DFT results

Sc2Pd5Pt in Pbam was studied in r2SCAN meta-GGA, where its E_hull equals 2 meV/atom, its atomization energy per atom equals 5.19 eV per atom, its electronic density of states at the Fermi level N(EF) equals 0.65 per eV per atom, its γ_band equals 12.16 mJ/(mol K²), its volumetric mass density equals 10.8 g/cm^3 and its ΔHf (incl. SOC) equals -0.901 eV per atom.

YMnCuSi2 in I-4m2 was studied in r2SCAN meta-GGA, where its E_hull equals 22 meV/atom, its atomization energy per atom equals 4.72 eV per atom, its electronic density of states at the Fermi level N(EF) equals 0.47 per eV per atom, its γ_band equals 5.55 mJ/(mol K²) and its volumetric mass density equals 5.38 g/cm^3.

Ni3Cu3Zn in P6_3/m was studied in r2SCAN meta-GGA, where its E_hull equals 57 meV/atom, its atomization energy per atom equals 3.89 eV per atom, its electronic density of states at the Fermi level N(EF) equals 0.54 per eV per atom, its γ_band equals 8.96 mJ/(mol K²) and its volumetric mass density equals 9.16 g/cm^3.

Within r2SCAN meta-GGA, Nb3MoCo2 in Fmm2 is found to have an E_hull of 85 meV/atom, an atomization energy per atom of 5.77 eV per atom, an electronic density of states at the Fermi level N(EF) of 0.80 per eV per atom, a γ_band of 11.28 mJ/(mol K²) and a volumetric mass density of 9.10 g/cm^3.

Within r2SCAN+rVV10, AuCl6F2 in P-1 is found to have an E_hull of 44 meV/atom, an atomization energy per atom of 1.99 eV per atom, an electronic density of states at the Fermi level N(EF) of 0.50 per eV per atom, a γ_band of 10.71 mJ/(mol K²), a volumetric mass density of 3.72 g/cm^3 and a ΔHf (incl. SOC) of -0.503 eV per atom.

Na3SrNp2S6 in C2/m was studied in r2SCAN meta-GGA, where its E_hull equals 18 meV/atom, its atomization energy per atom equals 4.53 eV per atom, its electronic density of states at the Fermi level N(EF) equals 0.19 per eV per atom, its γ_band equals 5.4 mJ/(mol K²), its volumetric mass density equals 4.69 g/cm^3 and its ΔHf (incl. SOC) equals -1.892 eV per atom.

SnTaSe2 in C2 was studied in r2SCAN meta-GGA, where its E_hull equals 101 meV/atom, its atomization energy per atom equals 4.68 eV per atom, its electronic density of states at the Fermi level N(EF) equals 0.35 per eV per atom, its γ_band equals 3.28 mJ/(mol K²), its volumetric mass density equals 7.92 g/cm^3 and its ΔHf (incl. SOC) equals -0.606 eV per atom.

Within r2SCAN meta-GGA, LuNiGe2 in Cmcm is found to have an E_hull of 27 meV/atom, an atomization energy per atom of 4.82 eV per atom, an electronic density of states at the Fermi level N(EF) of 0.35 per eV per atom, a γ_band of 3.32 mJ/(mol K²) and a volumetric mass density of 9.30 g/cm^3.

Er5NiPb3 in P63/mcm was studied in r2SCAN meta-GGA (remark: 4f levels left out), where its E_hull equals 11 meV/atom, its electronic density of states at the Fermi level N(EF) equals 0.71 per eV per atom, its γ_band equals 15.03 mJ/(mol K²), its volumetric mass density equals 10.8 g/cm^3 and its ΔHf (incl. SOC) equals -0.657 eV per atom.

Within r2SCAN meta-GGA, Pa2Pt4BeSi3 in P-4m2 is found to have an E_hull of 0.0 meV/atom, an atomization energy per atom of 6.32 eV per atom, an electronic density of states at the Fermi level N(EF) of 0.51 per eV per atom, a γ_band of 12.1 mJ/(mol K²), a volumetric mass density of 13.23 g/cm^3 and a ΔHf (incl. SOC) of -1.003 eV per atom.

Within r2SCAN meta-GGA, La5CoAg in C2/c is found to have an E_hull of 82 meV/atom, an atomization energy per atom of 3.92 eV per atom, an electronic density of states at the Fermi level N(EF) of 0.89 per eV per atom, a γ_band of 14.70 mJ/(mol K²) and a volumetric mass density of 6.71 g/cm^3.

MnAl2 in I4_1/amd was studied in r2SCAN meta-GGA, where its E_hull equals 18 meV/atom, its atomization energy per atom equals 3.72 eV per atom, its electronic density of states at the Fermi level N(EF) equals 0.42 per eV per atom, its γ_band equals 2.94 mJ/(mol K²) and its volumetric mass density equals 4.27 g/cm^3.

Within r2SCAN meta-GGA, Sr2ScPt4Zn3 in P-4m2 is found to have an E_hull of 47 meV/atom, an atomization energy per atom of 4.32 eV per atom, an electronic density of states at the Fermi level N(EF) of 0.51 per eV per atom, a γ_band of 12.1 mJ/(mol K²), a volumetric mass density of 9.86 g/cm^3 and a ΔHf (incl. SOC) of -0.812 eV per atom.

Within r2SCAN meta-GGA, Ti2TeS2 in P2_1/m is found to have an E_hull of 82 meV/atom, an atomization energy per atom of 4.84 eV per atom, an electronic density of states at the Fermi level N(EF) of 0.08 per eV per atom, a γ_band of 0.95 mJ/(mol K²), a volumetric mass density of 4.70 g/cm^3 and a ΔHf (incl. SOC) of -1.328 eV per atom.

Within r2SCAN meta-GGA, NiPd14Te in Amm2 is found to have an E_hull of 49 meV/atom, an atomization energy per atom of 4.05 eV per atom, an electronic density of states at the Fermi level N(EF) of 1.20 per eV per atom, a γ_band of 45.3 mJ/(mol K²), a volumetric mass density of 11.51 g/cm^3 and a ΔHf (incl. SOC) of -0.032 eV per atom.

Within r2SCAN meta-GGA, La3IrIn2 in Cmmm is found to have an E_hull of 97 meV/atom, an atomization energy per atom of 4.58 eV per atom, an electronic density of states at the Fermi level N(EF) of 0.94 per eV per atom, a γ_band of 13.20 mJ/(mol K²), a volumetric mass density of 7.55 g/cm^3 and a ΔHf (incl. SOC) of -0.619 eV per atom.

VPd9Au2 in P4/mmm was studied in r2SCAN meta-GGA, where its E_hull equals 14 meV/atom, its atomization energy per atom equals 4.18 eV per atom, its electronic density of states at the Fermi level N(EF) equals 1.04 per eV per atom, its γ_band equals 29.5 mJ/(mol K²), its volumetric mass density equals 12.77 g/cm^3 and its ΔHf (incl. SOC) equals -0.153 eV per atom.

Within r2SCAN meta-GGA, CoPt2Cu in Pmmm is found to have an E_hull of 0.0 meV/atom, an atomization energy per atom of 5.16 eV per atom, an electronic density of states at the Fermi level N(EF) of 0.56 per eV per atom, a γ_band of 5.32 mJ/(mol K²), a volumetric mass density of 15.81 g/cm^3 and a ΔHf (incl. SOC) of -0.151 eV per atom.

EuNp4N5 in R-3m was studied in r2SCAN meta-GGA, where its E_hull equals 9 meV/atom, its atomization energy per atom equals 5.88 eV per atom, its electronic density of states at the Fermi level N(EF) equals 0.65 per eV per atom, its γ_band equals 15.4 mJ/(mol K²), its volumetric mass density equals 12.58 g/cm^3 and its ΔHf (incl. SOC) equals -1.537 eV per atom.

Within r2SCAN meta-GGA, hcp Re is found to have an E_hull of 0.0 meV/atom, an atomization energy per atom of 7.54 eV per atom, an electronic density of states at the Fermi level N(EF) of 0.71 per eV per atom, a γ_band of 1.68 mJ/(mol K²) and a volumetric mass density of 21.04 g/cm^3. When it is measured, the cohesive energy is 8.1 eV per atom (sublimation energy), the Sommerfeld coefficient is 2.3 mJ/(mol K²) (hex) and the density is 21.02 g/cm³ (at STP).

CaYPd in C2/m was studied in r2SCAN meta-GGA, where its E_hull equals 83 meV/atom, its atomization energy per atom equals 3.97 eV per atom, its electronic density of states at the Fermi level N(EF) equals 0.82 per eV per atom, its γ_band equals 5.76 mJ/(mol K²) and its volumetric mass density equals 4.39 g/cm^3.

Ti6MnTe2 in P-62m was studied in r2SCAN meta-GGA, where its E_hull equals 40 meV/atom, its atomization energy per atom equals 4.37 eV per atom, its electronic density of states at the Fermi level N(EF) equals 0.68 per eV per atom, its γ_band equals 14.31 mJ/(mol K²), its volumetric mass density equals 6.25 g/cm^3 and its ΔHf (incl. SOC) equals -0.376 eV per atom.

Pt5Ag3 in C2/m was studied in r2SCAN meta-GGA, where its E_hull equals 54 meV/atom, its atomization energy per atom equals 4.63 eV per atom, its electronic density of states at the Fermi level N(EF) equals 0.86 per eV per atom, its γ_band equals 16.16 mJ/(mol K²), its volumetric mass density equals 16.96 g/cm^3 and its ΔHf (incl. SOC) equals -0.002 eV per atom.

MgMoIr2 in P4/mmm was studied in r2SCAN meta-GGA, where its E_hull equals 0.0 meV/atom, its atomization energy per atom equals 5.77 eV per atom, its electronic density of states at the Fermi level N(EF) equals 0.52 per eV per atom, its γ_band equals 4.88 mJ/(mol K²), its volumetric mass density equals 14.07 g/cm^3 and its ΔHf (incl. SOC) equals -0.361 eV per atom.